Computed values

Compound; Space group; Case; Theory; Electronic heat capacity coefficient γ [mJ/(mol K²)]
orthorhombic Hf2MoTl; Cmmm; -; PBEsol+DMFT; 5.872
monoclinic MoReS4; C2/m; sheet, layer number N = 1; PBEsol+DMFT; 4.854